Computed values

Task: estimate the DFT-HSE06 result for the YZr₂F₁₁(1 1 2) surface (space group Ibam, No. 72) (half a plane of F termination above F, from the bulk band edges).
Answer: surface electron affinity χ 3.98 eV

Q: What does DFT-r2SCAN give for NbCo₄Zn (space group F-43m, No. 216)?
A: The magnetic moment at the Nb site is -0.53 μ_B, the magnetic moment at the Co site is 1.63 μ_B and the magnetic moment at the Zn site is -0.03 μ_B.

Q: What does HSE06+SOC give for holes in CaSn2O5 (space group Cmcm)?
A: The (PF/τ)_max (300 K) is 16 ×10¹⁰ W/(m K² s).

Task: estimate the rev-vdW-DF2 result for CaClI (space group C2/m).
Answer: Hill-averaged shear modulus G_H 5.69 GPa, Hill-averaged Young's modulus 15.10 GPa and VRH Poisson's ratio 0.328

Task: estimate the r2SCAN with HSE06 band edges result for bromine replacing selenium (Br(Se)) in ullmannite-type IrSbSe (at the allowed chemical potentials that minimize its formation energy) (remark: further charges may be stable).
Answer: formation energy at the VBM for charge state +1 0.38 eV and formation energy at the VBM for charge state 0 2.24 eV

Task: estimate the DFT-HSE06 result for CsPtF₆ (space group R-3m, No. 166).
Answer: calculated minimum direct band gap 1.67 eV

Task: estimate the DFT-r2SCAN result for ZrNbCo (space group Fmmm, No. 69).
Answer: imaginary part of the interband dielectric function at 3 eV 21 and imaginary part of the interband dielectric function at 5 eV 11

Task: estimate the PBE0 result for EuCdGeSe₄ (space group Ama2, No. 40).
Answer: ΔE_f -1.03 eV per atom